- tetragonal Pb<sub>3</sub>PdO<sub>4</sub> (space group #139): WC density of states within about 0.4 eV of the Fermi level 0.076 states/eV per atom